## Sr2HgAsP (space group Cmc21)
r2SCAN+rVV10 results
P 3p orbital occupancy per atom: 4.7
DOS-weighted average of E − E_VBM over occupied P 3p states: -1.92 eV

## Rh3In3Ga (space group R-3m)
r²SCAN results
Rh 4d orbital occupancy per atom: 8.5
occupied Rh 4d band centre relative to E_F: -2.63 eV
In 5s orbital occupancy per atom: 1.0
occupied In 5s band centre relative to E_F: -6.80 eV
In 5p orbital occupancy per atom: 1.9
occupied In 5p band centre relative to E_F: -4.05 eV

## La5AgSn3 (space group P63/mcm)
r²SCAN results
Sn 5s orbital occupancy per atom: 1.4
occupied Sn 5s band centre relative to E_F: -6.81 eV
Sn 5p orbital occupancy per atom: 3.0
occupied Sn 5p band centre relative to E_F: -1.43 eV

## Cs3PbIn3Br8 (space group R-3m)
r2SCAN+rVV10 results
Cs 5p orbital occupancy per atom: 6.0
DOS-weighted average of E − E_VBM over occupied Cs 5p states: -7.78 eV
Pb 6s orbital occupancy per atom: 2.0
DOS-weighted average of E − E_VBM over occupied Pb 6s states: -6.90 eV
Pb 6p orbital occupancy per atom: 1.4
In 5s orbital occupancy per atom: 2.0